Computed values

Calculations on Y2Ti2O5Te2 [I4/mmm] with r²SCAN+rVV10 yield a field gradient Vzz (Te) of 6.91 ×10²¹ V/m² and a field gradient's asymmetry (Te) of 0.00.
Calculations on La3CuAl2O9 [P-3m1] with r²SCAN yield a field gradient Vzz (Cu) of 0.191 ×10²¹ V/m², a field gradient's asymmetry (Cu) of 0.68, a quadrupole coupling size (Cu) of 1.02 MHz, a highest NQR line (Cu) of 0.547 MHz, a field gradient Vzz (Al) of 0.052 ×10²¹ V/m² and a field gradient's asymmetry (Al) of 0.23.
With r²SCAN, we obtain for Ta3Nb6Mo [P2_1/m] a field gradient Vzz (Mo) of 1.65 ×10²¹ V/m², a field gradient's asymmetry (Mo) of 0.74, a quadrupole coupling size (Mo) of 0.878 MHz and a highest NQR line (Mo) of 0.242 MHz.
With r²SCAN+U, we obtain for LaCuNb2O7Cl [P4/mmm] a field gradient Vzz (Cl) of -13.1 ×10²¹ V/m², a field gradient's asymmetry (Cl) of 0.02, a quadrupole coupling size (Cl) of 25.9 MHz and a highest NQR line (Cl) of 13.0 MHz.
Calculations on Sr2NiPdO5 [Cmc21] with r²SCAN+U yield a field gradient Vzz (Ni) of 7.99 ×10²¹ V/m², a field gradient's asymmetry (Ni) of 0.37, a quadrupole coupling size (Ni) of 31.3 MHz and a highest NQR line (Ni) of 16.0 MHz.
Calculations on CoNi3Zn [P2_1/m] with r²SCAN yield a field gradient Vzz (Co) of 0.75 ×10²¹ V/m², a field gradient's asymmetry (Co) of 0.84, a quadrupole coupling size (Co) of 7.63 MHz, a highest NQR line (Co) of 1.51 MHz, a field gradient Vzz (Zn) of -0.15 ×10²¹ V/m² and a field gradient's asymmetry (Zn) of 0.63.
Calculations on K2AuPuO6 [I4/mmm] with r²SCAN+U yield a field gradient Vzz (K) of -0.45 ×10²¹ V/m², a field gradient's asymmetry (K) of 0.00, a quadrupole coupling size (K) of 0.663 MHz and a highest NQR line (K) of 0.332 MHz.
With r²SCAN, we obtain for SrNi5Ge2 [Immm] a field gradient Vzz (Sr) of -1.83 ×10²¹ V/m², a field gradient's asymmetry (Sr) of 0.34, a quadrupole coupling size (Sr) of 13.5 MHz, a highest NQR line (Sr) of 2.23 MHz, a field gradient Vzz (Ge) of 5.09 ×10²¹ V/m² and a field gradient's asymmetry (Ge) of 0.40.
With r²SCAN, we obtain for Rb2Cd2Si2O7 [P-31m] a field gradient Vzz (Rb) of -8.82 ×10²¹ V/m², a field gradient's asymmetry (Rb) of 0.00, a quadrupole coupling size (Rb) of 28.5 MHz, a highest NQR line (Rb) of 14.2 MHz, a field gradient Vzz (Cd) of 0.26 ×10²¹ V/m² and a field gradient's asymmetry (Cd) of 0.00.
Calculations on TiMnRuGe [I-4m2] with r²SCAN yield a field gradient Vzz (Ge) of 3.91 ×10²¹ V/m², a field gradient's asymmetry (Ge) of 0.00, a quadrupole coupling size (Ge) of 18.5 MHz and a highest NQR line (Ge) of 3.09 MHz.
Calculations on C12H21NO [P2_1] with r²SCAN+rVV10 yield a field gradient Vzz (O) of 15.7 ×10²¹ V/m², a field gradient's asymmetry (O) of 0.94, a quadrupole coupling size (O) of 9.73 MHz, a highest NQR line (O) of 2.60 MHz, a field gradient Vzz (N) of -10.2 ×10²¹ V/m² and a field gradient's asymmetry (N) of 0.03.
Calculations on Mg2Pt5Ge [Pbam] with r²SCAN yield a field gradient Vzz (Mg) of 0.62 ×10²¹ V/m², a field gradient's asymmetry (Mg) of 0.74, a quadrupole coupling size (Mg) of 3.00 MHz, a highest NQR line (Mg) of 0.829 MHz, a field gradient Vzz (Ge) of 7.04 ×10²¹ V/m² and a field gradient's asymmetry (Ge) of 0.08.